DFT results

Crystal  Symmetry  Functional  Result
BaCaAl$_{4}$O$_{8}$  Imm2  r2SCAN with spin–orbit coupling  spin-orbit-induced spin splitting in the valence band 0.00 meV; conduction band spin-splitting energy 0.00 meV
C10H10Cl6N2O2U  P-1  r2SCAN with spin–orbit coupling  spin-orbit-induced spin splitting in the valence band 0.00 meV; valence-band spin-splitting constant 0.00 eV Å; conduction band spin-splitting energy 0.00 meV; linear spin-splitting coefficient of the conduction band 0.00 eV Å